{"formula": "RuBa3O6", "sg": "No. 14", "xc": "r²SCAN", "bandgap pressure coefficient αP [meV/GPa]": -5.9, "computed change in band gap per unit volumetric strain [eV]": 0.57, "computed logarithmic volume derivative of the minimum direct bandgap [eV]": 0.50, "relative change in magnetic moment per unit volumetric strain, (dM/M)/(dV/V)": 0.17, "modulus of hydrostatic compression [GPa]": 95.5}
{"formula": "Fm-3m Cu(100) on Fd-3m Si(100), fit 3", "xc": "r2SCAN+rVV10 with HSE06 band edges", "remark": "this method failed a lab check: a barrier's change between two metals on one substrate", "electron injection barrier [eV]": 0.598, "hole injection barrier [eV]": 0.518, "measured": "Cu on Si: Schottky barrier for electrons = 0.71 eV (n-type), Schottky barrier for holes = 0.46 eV (p-type)"}
{"formula": "RuHfK2O6", "sg": "No. 225", "xc": "MACE-MPA-0 (machine-learned potential)", "formation energy [eV atom⁻¹]": -2.1}
{"formula": "m-HfO2", "case": "In_Hf-C_O", "xc": "HSE06", "metastable ε(4+/3+) − Ev [eV]": 1.71, "metastable Ec − ε(4+/3+) [eV]": 3.98, "metastable ε(+/0) − Ev [eV]": 3.09, "metastable donor ionization energy (+/0) [eV]": 2.60, "metastable acceptor ionization energy (0/-) [eV]": 3.41, "metastable Ec − ε(0/-) [eV]": 2.27}